At the HSE06+D3(BJ) level, BiInS<sub>6</sub>Sb<sub>2</sub> in R3m, no. 160 shows a conventional cell volume (hexagonal axes, 30 atoms) of 691.0 Å³ and a volume per atom of 23.03 Å³.